First-principles data

Formula  Space group  Functional  Result
Mn₂VF₆  #136  r2SCAN+U  m_e* (∥ ab) 0.57 mₑ; electron m* (∥ c) 0.54 mₑ
Rb₃BP₂  #15  r2SCAN+rVV10  effective electron mass m*_e (∥ [101̄]) 0.44 mₑ; effective electron mass m*_e (∥ [101]) 0.69 mₑ; b-axis electron effective mass 1.0 mₑ
RbBa₂P₅O₁₅  #7  r2SCAN  electron m* at 12° relative to the a–b plane normal 0.50 mₑ; b-axis electron effective mass 0.55 mₑ; electron effective mass m_e* at 12° from a 0.56 mₑ
MgInAlTe₄  #82  r2SCAN+rVV10  m_e* (∥ ab) 0.44 mₑ; electron m* (∥ c) 0.54 mₑ
K₂CuMnBr₆  #87  r2SCAN+U+rVV10  m_e* (∥ ab) 0.54 mₑ
K₅AgBi₂  #166  r2SCAN+rVV10  m_e* (∥ ab) 0.18 mₑ; electron m* (∥ c) 0.14 mₑ
CsSi₃O₆(OH)  #19  r2SCAN  electron m* (∥ c) 0.48 mₑ; b-axis electron effective mass 0.50 mₑ; conduction-band effective mass along a 0.50 mₑ
SrAgSbS₃  #11  r2SCAN  b-axis electron effective mass 0.17 mₑ; electron effective mass m_e* at 3° from a 0.59 mₑ; electron m* at 3° relative to the a–b plane normal 6.7 mₑ